DFT results

Task: estimate the r²SCAN+rVV10 result for AgBaSb (No. 160).
Answer: minimum Ag–Sb interatomic distance 2.79 angstrom and minimum Ba–Ag interatomic distance 3.10 angstrom

Q: What does AM05 give for CaLu2AlO (P4/mmm) (on the lattice of CaY2AlO)?
A: The computed band gap is 0.00 eV.

Q: What does DFT-r2SCAN give for Ba2In2O5 (No. 121)?
A: The first-order pressure coefficient of the electronic gap is 29.5 meV/GPa, the computed dE_g/d ln V is -2.87 eV, the computed V(∂Eg^dir/∂V) is -1.79 eV and the bulk modulus is 97.3 GPa.

Task: estimate the DFT-r2SCAN result for the (010) surface of CuI2Br (P21/m) (11.9 Å film).
Answer: specific surface energy 0.34 J/m^2

Q: What does DFT-HSE06 give for Ba vacancy in BaMo3O10 (P21/c)?
A: The transition level ε(4+/3+) measured from the VBM is 0.28 eV, the transition level ε(4+/3+) measured down from the CBM is 3.49 eV, the transition level ε(3+/2+) measured from the VBM is 1.29 eV, the transition level ε(3+/2+) measured down from the CBM is 2.47 eV, the transition level ε(2+/2-) measured from the VBM is 1.81 eV and the transition level ε(2+/2-) measured down from the CBM is 1.95 eV.

Task: estimate the OFR2 result for NbSe4Ti (No. 65).
Answer: formation enthalpy -0.92 eV per atom

Task: estimate the DFT-r2SCAN result for Ca2Mg3Zn (No. 194).
Answer: average partial charge on calcium by Bader partitioning 1.25 e, average partial charge on magnesium by Bader partitioning 0.13 e and average partial charge on zinc by Bader partitioning -2.87 e

Task: estimate the DFT-PBEsol result for Al2Au2SSe3 (No. 1).
Answer: bulk modulus B0 69 GPa

Q: What does DFT-r2SCAN give for AuCSbSc4 (No. 63)?
A: The real dielectric function ε1(633 nm) is 8.3 and the optical dielectric constant (imaginary part, 633 nm) is 11.

Task: estimate the DFT-r2SCAN result for HfRhY (No. 62).
Answer: unscreened free-electron (Drude) plasma energy 2.48 eV, lowest principal unscreened plasma frequency 2.07 eV, energy of the lowest plasmon mode 13.63 eV, solar-weighted absorptance of an optically thick sample 49 %, luminous transmittance T_lum for a 10 nm thin film 31 % and hyperbolic bandwidth 0.00 eV

Task: estimate the DFT-r2SCAN result for F10Ra4Rb (No. 139).
Answer: charge-current spin polarization Pj -100 %

Q: What does r²SCAN+D3(BJ) give for As2Br2O6Ti (No. 147)?
A: The bulk modulus B0 is 58 GPa.

Task: estimate the DFT-PBEsol result for PrAgAl3 (I4mm) (+1.5% biaxial strain in the (100) plane).
Answer: computed band gap 0.00 eV

Task: estimate the r²SCAN+rVV10 result for the 2D heterostructure molybdenum ditelluride/ZnPS3.
Answer: interlayer binding energy 15.3 meV Å⁻² and interlayer separation 3.69 angstrom

Q: What does DFT-r2SCAN give for BeF4Tl2 (No. 62)?
A: The Fröhlich α (electrons) is 5.32, the conduction-band polaron binding energy is 160 meV, the effective mass of the electron polaron is 3.1 m_0 and the average LO phonon energy is 28 meV.

Task: estimate the DFT-r2SCAN result for Cd3HgTe4 (No. 25).
Answer: formation enthalpy -0.47 eV per atom

Task: estimate the DFT (LDA) result for the (001) surface of Zr2MoGe6 (C222) (20.6 Å film) (remark: doubtful: it includes the strain energy of another functional's geometry).
Answer: specific surface energy 1.71 J/m^2

Q: What does DFT-r2SCAN give for Cu2Mg11O13 (No. 12)?
A: The bulk modulus B0 is 161 GPa.

Task: estimate the DFT (LDA) result for S substituting for O (next to 1 Ge, 1 Hf and 1 Sn) in HfSnGe2O8 (C2/m) (1 in 24) (remark: doubtful: it includes the strain energy of another functional's geometry).
Answer: substitution energy 5.25 eV

Task: estimate the r²SCAN+rVV10 result for C6H10NNaO9S (No. 2).
Answer: energy above the convex hull 244 meV/atom, crystal binding energy relative to isolated atoms 4.48 eV per atom and mass per unit volume 1.90 g cm⁻³

Q: What does r²SCAN+rVV10 give for Pm-3m Cu3Au(100) on P-3c1 Mg4Ta2O9(0001), fit 2?
A: The shortest distance across the interface is 2.18 angstrom and the interfacial dipole is 2.05 eV.

Task: estimate the r²SCAN+U shifted to the HSE06 gap result for CrTiNbO6 (P42nm).
Answer: refractive index for 589 nm light polarised normal to the c axis 2.40 and index of refraction along c at a wavelength of 589 nm 2.56

Task: estimate the DFT-r2SCAN result for AgBa4Zn3 (No. 25).
Answer: stiffness matrix element C44 8.8 GPa, stiffness matrix element C55 9.6 GPa and stiffness matrix element C66 1.4 GPa

Q: What does DFT-r2SCAN give for Mo3W (No. 223)?
A: The lightness in the CIE L*a*b* color space is 85, the a* coordinate in CIELAB color space is 1, the yellowness (b*) is 4 and the C* is 4.

Task: estimate the DFT-r2SCAN result for Ca2RhIrSb2 (Ibam).
Answer: formation enthalpy -0.77 eV per atom

Q: What does DFT-r2SCAN give for GeS3Ta (No. 62)?
A: The root-mean-square band velocity at EF is 3.68 10⁵ m/s, the Drude plasma frequency for E ∥ a is 0.72 eV, the ħω_p,b is 3.74 eV and the c-axis plasma energy ħω_p is 0.88 eV.

Q: What does DFT-r2SCAN give for AgZr3 (No. 221)?
A: The formation enthalpy is 0.07 eV per atom.

Q: What does DFT-r2SCAN give for Ru4ScTi3 (No. 47)?
A: The bulk modulus B0 is 208 GPa.

Task: estimate the DFT-r2SCAN result for AgBi2PtO6 (R3).
Answer: DOS(EF) 0.44 per eV per atom

Task: estimate the DFT-r2SCAN result for BFeIr (No. 43).
Answer: local magnetic moment on Fe 2.90 Bohr magnetons, local magnetic moment on Ir 0.10 Bohr magnetons and local magnetic moment on B -0.07 Bohr magnetons

Task: estimate the DFT-r2SCAN result for a substitutional As impurity at the Se site (site 2 of 3) in Pb2SSe3Sn2 (No. 99) (1 out of 12).
Answer: cell length a 4.254 angstrom, cell parameter along the c axis 12.23 angstrom, mean dopant-site bond length (CN = 6) 2.949 angstrom and lattice volume change on a per-atom basis -1.177 %

Q: What does DFT (LDA) give for a neutral Mg vacancy in FeH6Mg2 (No. 225) (36-atom host supercell, chemical potentials taken from the elemental phases) (remark: doubtful: it includes the strain energy of another functional's geometry)?
A: The formation energy E_f is 4.77 eV.